Formula & Space group & System & Method & Heat-carrier mean free path (median) [nm] & Median velocity of the phonons responsible for heat conduction [km/s] & Median τ of heat-carrying phonons [ps] \\
\hline
rhombohedral Ga$_{2}$MnMgO$_{6}$ & R3 & 300 K & r²SCAN+U & 76 & 4.3 & 14 \\
monoclinic ZnAs$_{2}$ & - & 600 K & r2SCAN meta-GGA & 87 & 2.3 & 33 \\
trigonal AlSrIO$_{6}$ & P$\bar{3}$1c & 300 K & r2SCAN meta-GGA & 32 & 3.1 & 11 \\
orthorhombic ZrCuTlSe$_{3}$ & Cmcm & 300 K & r2SCAN meta-GGA & 3.1 & 1.8 & 1.6 \\
HfTiO4 & P2/c & at 600 K & r2SCAN meta-GGA & 4.2 & 3.0 & 1.6 \\
monoclinic Ag$_{2}$TeO$_{4}$ & C2/m & 300 K & r2SCAN meta-GGA & 7.1 & 2.7 & 2.5 \\
orthorhombic Sc$_{2}$MnTeO$_{8}$ & Cmmm & 300 K & r²SCAN+U & 58 & 3.9 & 14 \\
orthorhombic Pd$_{3}$Ti$_{2}$ & Cmcm & 600 K & r2SCAN meta-GGA & 3.1 & 1.9 & 1.7 \\